Calculated properties

Within HSE, orthorhombic CrW$_2$Ta [Imm2] is found to have a unit cell volume of 121.9 Å³ and a number of atoms in the cell of 8.
Within PET-OMat-S (machine-learned potential), tetragonal AuRhNb [I4mm] is found to have a unit cell volume (Z = 2) of 100.4 Å³ and a volume per atom of 16.73 Å³.
Within optB88-vdW, hexagonal Ti$_2$ScB$_6$ [P6/mmm] is found to have a unit-cell volume (Z = 1) of 81.22 Å³ and a volume per atom of 9.024 Å³.
Within GGA-PBEsol, monoclinic LiC$_2$Se$_2$ [C2/m] is found to have a unit cell volume of 406.3 Å³ and a number of atoms in the cell of 20.
Within GGA-PBEsol, KZnAs [P63/mmc] is found to have a unit cell volume (Z = 2) of 153.7 Å³.
Cd4Se2STe [Pmm2] was studied in PET-OMat-S (machine-learned potential), where its cell volume equals 242.9 Å³, its number of atoms in the cell equals 8 and its volume per atom equals 30.37 Å³.
monoclinic LiNa$_3$Cs$_2$As$_2$ [Pm] was studied in r²SCAN, where its volume of the unit cell equals 258.4 Å³ and its number of atoms in the cell equals 8.
Within r²SCAN+rVV10, monoclinic AuS [P2$_1$/c] is found to have a cell volume of 335.8 Å³ and a number of atoms in the cell of 16.
BaCu2Cd(CN)6 [C2/m] was studied in r²SCAN, where its volume of the conventional unit cell equals 632.0 Å³ and its number of formula units Z equals 2.
cubic SnIrRhHf [F-43m] was studied in SevenNet-0 (machine-learned potential), where its cell volume V (Z = 4) equals 277.4 Å³ and its volume per atom equals 17.34 Å³.
Within r²SCAN, hexagonal CuLuSi [P6$_3$/mmc] is found to have a cell volume (Z = 2) of 104.2 Å³.
HfPt3Zn2 [P4/mmm] was studied in PET-MAD-S 1.6 (machine-learned potential) (remark: doubtful: it relaxed to a cell whose proportions differ from the given one's by over 8%), where its cell volume equals 92.56 Å³ and its number of formula units Z equals 1.
Within rev-vdW-DF2, trigonal Ge$_2$InGaTe$_5$ [P3m1] is found to have a unit cell volume of 254.1 Å³ and a number of formula units Z of 1.
rock-salt TmAs [Fm-3m] was studied in GGA-PBEsol, where its cell volume (Z = 4) equals 186.4 Å³ and its volume per atom equals 23.30 Å³.
ErSmTi2Fe22 [Cm] was studied in GGA-PBE, where its unit cell volume (Z = 2) equals 677.0 Å³.
Within revPBE+D3, FeSiO$_3$ orthopyroxene (remark: D3 may have made this false; it relaxed far from the starting structure) is found to have a unit cell volume (80 atoms) of 908.0 Å³.